Computed values

According to EAM (force field), Au7Ag2 in P-31m has a unit cell volume (Z = 1) of 151.8 Å³. At the DFT (PBEsol) level, HgMg2S2Te in P3m1 shows a cell volume (12 atoms) of 318.2 Å³ and a volume per atom of 26.52 Å³. At the r2SCAN+D3(BJ)-ATM level, orthorhombic Pt₃AgCu₄ in #25 shows a unit-cell volume of 109.3 Å³, a number of atoms in the cell of 8 and a volume per atom of 13.66 Å³. According to r2SCAN+U, monoclinic KNa₂LiFe₂Ti₂Si₈O₂₄ in #9 has a cell volume V of 1858 Å³, a number of atoms in the cell of 160 and a volume per atom of 11.61 Å³. At the r2SCAN meta-GGA level, tetragonal ScZrBi in #129 shows a cell volume V of 146.5 Å³ and a number of atoms in the cell of 6. At the revTPSS level, hexagonal Fe₂BP₃O₁₂ in #176 shows a unit cell volume of 424.8 Å³ and a number of atoms in the cell of 36. According to optB88-vdW, tetragonal CaTi₂Ir₂ in #139 has a unit cell volume of 195.4 Å³ and a number of atoms in the cell of 10. At the r2SCAN meta-GGA level, monoclinic RuIr₅B₄ in #12 shows a unit-cell volume of 232.0 Å³ and a number of formula units Z of 2.